Calculated properties

DFT-r2SCAN run on Co3Pt2Pd5 (P4/mmm) (remark: another spin order may be lower) finished: magnetic moment = 8.38 μB per formula unit
r2SCAN+rVV10 run on MgSi4As18 (Pbam) finished: magnetic moment = 0.00 μB per formula unit
DFT-r2SCAN run on K3CuTe2O9 (Cmcm, #63) finished: magnetic moment = 2.00 μB per formula unit
r2SCAN+rVV10 run on TiSI (Pmmn, #59) finished: magnetic moment = 0.00 μB per formula unit